HfPd6Zn (P4/mmm), +0.75% biaxial strain in the (001) plane / r²SCAN / lattice strain Δd/d0 of the (001) planes: -1.139 %
ordered Sn0.125Si0.875 (P-4m2), +1% biaxial strain in the (001) plane / r²SCAN / lattice strain Δd/d0 of the (001) planes: -0.761 %